Computed values

With LDA, we obtain for CoBe6 (R-3) a magnetic moment per formula unit of 0.00 μB. Calculations on Ca2HfFeO6 (Fm-3m) with HSE12 (remark: another spin order may be lower) yield a magnetic moment per formula unit of 2.0 μB.